compound; symmetry; theory; superconducting transition temperature for μ* = 0.10 without 4f moments [K]; superconducting transition temperature for μ* = 0.16 without 4f moments [K]
tetragonal Tm2Pd2Pb; No. 127; DFT-r2SCAN; 0.38; 0.00
orthorhombic PrPtSn; No. 62; DFT-r2SCAN; 1.2; 0.35
hexagonal DyCuGe; No. 186; DFT-r2SCAN; 0.00; 0.00
cubic Tb4Rh7Sb6; No. 229; DFT-r2SCAN; 1.2; 0.29